NbWMn4 (P-3m1, #164) by r2SCAN → conventional cell volume 150.2 Å³, number of atoms in the cell 12, volume per atom 12.51 Å³
AlInN2 (Pmn21, #31) by r2SCAN → volume of the unit cell 102.0 Å³, number of formula units Z 2
TiSnGe4O12 (C2, #5) by rigid-ion Morse (force field) → volume of the unit cell (Z = 2) 479.5 Å³
NiO2 (P63mc) by r2SCAN+rVV10 → volume of the unit cell 57.76 Å³, number of formula units Z 2, volume per atom 9.626 Å³
Na2HgSiSeTe3 (Cm, #8) by PBEsol → unit-cell volume (Z = 2) 479.1 Å³
RuOS (Cmmm, #65) by PBEsol → unit cell volume 161.1 Å³, number of formula units Z 4
Ag4Ni5 (I4/mmm, #139) by MACE-MPA-0 (machine-learned potential) → cell volume 253.2 Å³, number of formula units Z 2, volume per atom 14.07 Å³
CdSnSBr2 (Cmcm, #63) by r2SCAN+rVV10 → cell volume V 541.4 Å³, number of atoms in the cell 20
Li2HCl (R-3m, #166) by PBE → volume of the conventional unit cell (hexagonal axes) 159.1 Å³, number of formula units Z 3, volume per atom 13.26 Å³
fluorite-type SrCl2 (Fm-3m) by PBEsol → unit cell volume (Z = 4) 330.5 Å³
LiScPb (F-43m, #216) by r2SCAN → unit cell volume 307.3 Å³, number of formula units Z 4, volume per atom 25.61 Å³
ferroelectric orthorhombic zirconium dioxide by PET-OMAD-S+D3(BJ) (machine-learned potential) → unit cell volume (12 atoms) 132.1 Å³
NaAgSn (P63/mmc, #194) by SevenNet-0 (machine-learned potential) → unit cell volume 134.2 Å³, number of formula units Z 2
BaNiAs2 (Cmcm, #63) by r2SCAN → unit cell volume 346.2 Å³, number of formula units Z 4
AlTi2N3 (P3m1) by r2SCAN → volume of the conventional unit cell 762.8 Å³, number of formula units Z 13, volume per atom 9.780 Å³
HfTiS6 (Pm, #6) by PBE+D3(BJ) → unit cell volume 151.1 Å³, number of atoms in the cell 8
AgCuF6 (P312, #149) by PET-MAD-S 1.6 (machine-learned potential) → unit cell volume (Z = 1) 97.11 Å³
RaBa3Nb4O14 (P21, #4) by r2SCAN → unit cell volume (44 atoms) 675.4 Å³
eta-Cu2In (P63/mmc, #194) by PBE → cell volume V (6 atoms) 93.17 Å³
WTiSi2C4 (P3m1, #156) by r2SCAN → volume of the conventional unit cell (8 atoms) 93.38 Å³
CsLiSeO4 (F-43m, #216) by SevenNet-0 (machine-learned potential) → unit cell volume (Z = 4) 576.4 Å³
La2AuIn7 (P4mm, #99) by r2SCAN → cell volume V (Z = 1) 266.6 Å³
Cd4S3Te (P3m1, #156) by LDA → cell volume V 206.3 Å³, number of atoms in the cell 8
Sn2Si2Ge3C (Cmm2) by HSE12s → volume of the unit cell (Z = 2) 338.0 Å³